Computed values

At the r²SCAN level, the (100) surface of zinc-blende CdS in F-43m shows a surface energy of 0.62 J/m².
At the r²SCAN+rVV10 level, InSiTe3(10-13) in P-31m (top layer Te, then Te, SiTe, In, Te and Te) shows a surface energy of 0.25 J/m².
At the r²SCAN level, the (112) face of scandium rhodium nitride (Sc6RhN4) in I4/mmm shows a surface energy of 1.43 J/m².
According to r²SCAN, the (10-10) surface of Pd2In3 in P-3m1 has a surface energy of 1.03 J/m².
According to r²SCAN, the (001) face of niobium nickel germanide (Nb4NiGe) in I422 (spin-unpolarized) has a surface energy of 2.60 J/m².
At the GGA-PBEsol level, intermetallic CaCuAl(100) in Pnma (14.0 Å thick layer) shows a surface energy of 1.16 J/m².
At the r²SCAN level, the (010) face of thallium copper protactinium fluoride (Tl11CuPa4F32) in Cm shows a surface energy of 0.38 J/m².
According to HISS, intermetallic Ti5MnIr6(001) in P2/m (13.2 Å thick layer) (remark: not the ground state; doubtful: it includes the strain energy of another functional's geometry) has a surface energy of 2.37 J/m².